formula, symmetry, theory, heat capacity at constant volume (50 K) [J/(mol K)], heat capacity at constant volume (100 K) [J/(mol K)], heat capacity at constant volume (200 K) [J/(mol K)], heat capacity at constant volume (298 K) [J/(mol K)], heat capacity at constant volume (600 K) [J/(mol K)], heat capacity at constant volume (1000 K) [J/(mol K)]
Cu2MgGeTe4, I-42m, r2SCAN+rVV10, 80.8, 142.4, 180.8, 190.4, 197.6, 198.4